InSe(0001) [P6_3/mmc] covered by cubic SrCl2(110) by r²SCAN+rVV10 with HSE06 band edges → E_v(SrCl2) - E_v(InSe) -1.63 eV, E_c(SrCl2) - E_c(InSe) 3.89 eV
orthorhombic Cu2CdGeS4(110) covered by cubic NaF(100) by r²SCAN+rVV10 with HSE06 band edges → E_v(NaF) - E_v(Cu2CdGeS4) -3.92 eV, E_c(NaF) - E_c(Cu2CdGeS4) 3.22 eV
tetragonal Ga2AsP(001) [zincblende (100)] covered by tetragonal ZnGeAs2(100), coincidence cell 3 by r²SCAN+rVV10 (remark: not checked against measurements) → E_v(ZnGeAs2) - E_v(Ga2AsP) 0.30 eV, E_c(ZnGeAs2) - E_c(Ga2AsP) -0.50 eV
R-3 CaMgC2O6(10-14) on R-3c InBO3(10-14) by r²SCAN+rVV10 with HSE06 band edges → E_v(CaMgC2O6) - E_v(InBO3) -0.520 eV, E_c(CaMgC2O6) - E_c(InBO3) 1.92 eV
triclinic In4Sn3O12(001) covered by t-HfO2(100) by r²SCAN+rVV10 with HSE06 band edges → E_v(HfO2) - E_v(In4Sn3O12) 0.72 eV, E_c(HfO2) - E_c(In4Sn3O12) 4.24 eV